Simulation summary

Task: estimate the LDA result for TiSn3S2Se6 (P3m1).
Answer: cell volume (12 atoms) 278.6 Å³

Q: What does r2SCAN give for FeO<sub>6</sub>Sr<sub>2</sub>Ta (P4/mmm, #123)?
A: The cell volume is 127.1 Å³, the number of atoms in the cell is 10 and the volume per atom is 12.71 Å³.

Task: estimate the HSE06 result for Ag<sub>2</sub>CdSSe<sub>3</sub>Sn (Pm, #6) (remark: doubtful: this method may have relaxed the cell to another structure than the given one).
Answer: cell volume (8 atoms) 228.5 Å³

Q: What does r2SCAN+U give for CrFO<sub>4</sub>Se (P4/n, #85)?
A: The cell volume (14 atoms) is 159.7 Å³ and the volume per atom is 11.41 Å³.

Task: estimate the r2SCAN result for Ti9N8 (P-31m).
Answer: cell volume 170.2 Å³ and number of atoms in the cell 17

Task: estimate the GFN1-xTB (tight binding) result for Ag<sub>4</sub>BrCl<sub>2</sub>I (C2, #5).
Answer: cell volume 491.0 Å³ and number of formula units Z 2

Q: What does optB86b-vdW give for PdPtTi<sub>2</sub> (P4/mmm, #123)?
A: The cell volume is 60.86 Å³ and the number of formula units Z is 1.

Task: estimate the PBEsol result for Sr6ZrSe8 (Fm-3m).
Answer: cell volume 1834 Å³, number of formula units Z 4 and volume per atom 30.56 Å³

Q: What does optB86b-vdW give for F<sub>6</sub>NO<sub>2</sub>P (Cmmm, #65)?
A: The cell volume is 238.8 Å³ and the number of atoms in the cell is 20.

Q: What does PBEsol give for Cd<sub>6</sub>S<sub>4</sub>SeTe (P3m1, #156)?
A: The cell volume (12 atoms) is 320.4 Å³.

Q: What does HISS+SOC give for Ge₅SSeTe₃ (Cm, monoclinic)?
A: The cell volume is 517.1 Å³ and the number of formula units Z is 2.

Q: What does r2SCAN give for Be<sub>4</sub>H<sub>3</sub>Zr<sub>2</sub> (Pm, #6)?
A: The cell volume (9 atoms) is 82.62 Å³.